K2CrSe2 (space group Ibam) | r2SCAN+rVV10 | net moment: 0.00 μB/formula unit
Rb4Pt2AsP (space group Amm2) | r2SCAN+rVV10 | net moment: 0.00 μB/formula unit
SbB5As4O20 (space group I-4) | r2SCAN | net moment: 0.00 μB/formula unit
VSb2Se4 (space group C2/m) | r2SCAN+rVV10 | net moment: 3.00 μB/formula unit